| Compound | Symmetry | Method | Remark | Result |
|---|---|---|---|---|
| SrPt2ZnGa | No. 119 | DFT (r2SCAN) | - | conventional cell volume (10 atoms) 198.8 Å³ |
| BaSrCa2Sn2 | No. 99 | r2SCAN+rVV10 | - | unit cell volume 222.1 Å³; number of formula units Z 1 |
| ScGa2AlO6 | No. 146 | DFT (PBEsol) | - | cell volume (hexagonal axes, Z = 3) 299.5 Å³; volume per atom 9.982 Å³ |
| ZnGa2SiN4 | No. 7 | DFT (r2SCAN) | - | unit cell volume 172.8 Å³; number of formula units Z 2 |
| YFe2Ge2 | No. 139 | DFT (r2SCAN) | - | conventional cell volume (Z = 2) 167.1 Å³ |
| SrAsNO2 | No. 123 | DFT (PBEsol) | - | cell volume V 57.16 Å³; number of formula units Z 1; volume per atom 11.43 Å³ |
| WMoO6 | No. 25 | PET-OMat-S (machine-learned potential) | - | unit cell volume 114.6 Å³; number of formula units Z 1 |
| CaCoO3 | No. 15 | r2SCAN+U | - | volume of the conventional unit cell (20 atoms) 213.4 Å³ |
| Y4SiSbTe2 | P2/m | r2SCAN+rVV10 | - | cell volume V (Z = 1) 226.6 Å³ |
| K2TaNbS6 | Pmm2 | SevenNet-0 (machine-learned potential) | doubtful: it relaxed to a cell whose proportions differ from the given one's by over 8% | volume of the conventional unit cell 268.9 Å³; number of formula units Z 1 |
| PbSn2S2Se | No. 36 | DFT (PBEsol) | - | unit cell volume 623.8 Å³; number of formula units Z 4 |
| NaCaBi | F-43m | r2SCAN+rVV10 | - | conventional cell volume 411.1 Å³; number of atoms in the cell 12 |
| LiIn2Sb | No. 123 | DFT (r2SCAN) | - | unit-cell volume 96.16 Å³; number of atoms in the cell 4 |
| Pb2SnTiO6 | No. 225 | MACE-MPA-0+D3(BJ) (machine-learned potential) | - | volume of the unit cell 520.8 Å³; number of formula units Z 4; volume per atom 13.02 Å³ |
| Sc2FeCo | No. 139 | DFT (r2SCAN) | - | unit cell volume 128.8 Å³; number of formula units Z 2 |
| α-quartz GeO2 | - | hybrid DFT (HSE06) | - | unit cell volume 126.5 Å³; number of atoms in the cell 9; volume per atom 14.05 Å³ |